1. rhombohedral SrPbF₆ (strontium hexafluoroplumbate) (#148), window: 120 400: GGA-PBEsol Raman shift of the strongest line from 120 to 400 cm⁻¹ 211 cm^-1, Raman scattering efficiency of the strongest peak in the 120–400 cm⁻¹ range 132.8 10⁻⁹ per cm and steradian, total Raman efficiency S_tot in the 120–400 cm⁻¹ window without LO lines 236.9 10⁻⁹ per cm and steradian, fraction of the full spectrum's integrated Raman intensity due to the strongest line from 120 to 400 cm⁻¹ 16 %, frequency of the highest optical mode at q = 0 neglecting LO–TO splitting 502 cm^-1
2. dolomite-type barium titanium borate, window: 120 400: GGA-PBEsol Raman shift of the strongest line from 120 to 400 cm⁻¹ 370 cm^-1, Raman scattering efficiency of the strongest peak in the 120–400 cm⁻¹ range 272.1 10⁻⁹ per cm and steradian, total Raman efficiency S_tot in the 120–400 cm⁻¹ window without LO lines 537.6 10⁻⁹ per cm and steradian, fraction of the full spectrum's integrated Raman intensity due to the strongest line from 120 to 400 cm⁻¹ 27 %, frequency of the highest optical mode at q = 0 neglecting LO–TO splitting 1220 cm^-1